First-principles data

Calculations on GaF$_{3}$·3H$_{2}$O (space group R3m, #160) with r2SCAN+rVV10 yield a mean electron effective mass of 0.53 m_e.

With r2SCAN+D3(BJ)-ATM, we obtain for AgCdScSe$_{3}$ (space group Cm, #8) a mean electron effective mass of 0.30 m_e.

With r2SCAN, we obtain for the potassium silver uranium sulfide K2Ag2US4 (space group C2/m) a mean electron effective mass of 3.60 m_e.

With r2SCAN+U, we obtain for MnPaAsO$_{6}$ (space group P$\bar{3}$1c, #163) a mean electron effective mass of 17.00 m_e.